DFT results

[r2SCAN+D3] S3Cl [#12]: cell volume V = 421.3 Å³, number of atoms in the cell = 16, volume per atom = 26.33 Å³